MnAsTe3 (C2/m) by LDA -> magnetic moment 0.00 μB per formula unit
Sr4Fe3CrO8 (I4/mmm) by r²SCAN -> M_tot per f.u. 0.00 μB
rhombohedral Ti6WIn (R-3m) by r²SCAN -> magnetic moment 0.00 μB/formula unit
tetragonal Au3AgNi2 (P4/mmm) by PBEsol+SOC -> net magnetic moment 0.13 μB per formula unit
trigonal YGeAsO6 (P312) by r²SCAN -> net moment 0.00 μB/formula unit
tetragonal Ti2Si (I4/mcm) by r²SCAN -> magnetic moment 0.00 μB per formula unit
rhombohedral CrF3 (R-3c) by r2SCAN+rVV10 -> M_tot 0.00 μB per formula unit
Ga4GeAs3 (I-42m) by r²SCAN -> magnetic moment 0.00 μB per formula unit
monoclinic Cu2HfTe3 (Cc) by HSE06 -> net magnetic moment 0.00 μB/formula unit
Sr2RhTeO6 (C2/m) by r²SCAN -> net magnetic moment 0.00 μB/formula unit
cubic In8As7P (F-43m) by HSE06 -> total magnetic moment 0.00 μB/formula unit
orthorhombic LaNiAl (Pnma) by r²SCAN -> magnetic moment 0.00 μB per formula unit
hexagonal SrGa2 (P6/mmm) by r²SCAN -> total spin moment 0.00 μB per formula unit
orthorhombic BaZn2O3 (Cmc21) by HSEsol -> total spin moment per formula unit 0.00 μB
BaMn2Sb2 (I4/mmm) by LDA (remark: in its own antiferromagnetic order) -> net moment 0.00 μB/formula unit
tetragonal Sc5Si3 (I4/mcm) by r²SCAN -> net magnetic moment 1.93 μB/formula unit
triclinic Hf3HF11 (P1) by r²SCAN -> total magnetic moment 0.00 μB/formula unit
PtXeF8 (P-1) by r²SCAN -> net magnetic moment 0.00 μB per formula unit
orthorhombic La2CoRhGe4 (Amm2) by r²SCAN -> total spin moment 0.00 μB per formula unit
monoclinic SrPt2As2 (P21/c) by r²SCAN -> magnetic moment 0.00 μB/formula unit
monoclinic Ti2TaPtC2Bi (P2/m) by r²SCAN -> magnetic moment per formula unit 0.00 μB
trigonal PtHf2Se4S2 (P-3m1) by r2SCAN+D4 -> net magnetic moment 0.00 μB/formula unit
rhombohedral FeS (R3m) by r2SCAN+rVV10 -> magnetic moment 0.00 μB per formula unit
tetragonal Ir2ZnAl (P4/mmm) by r²SCAN -> magnetic moment 0.00 μB per formula unit